PBEsol run on half-Heusler TiNiSb, (110) slab, 8.3 Å thick film finished: density of states within about 0.2 eV of the Fermi level = 0.624 states/eV per atom
PBEsol run on Cs₂SeI₆ (space group Fm3̄m, no. 225) finished: Poisson's ratio (Hill average) = 0.283, longitudinal speed of sound in a polycrystal = 2.038 km/s, transverse speed of sound in a polycrystal = 1.122 km/s, elastic Debye temperature = 108.2 K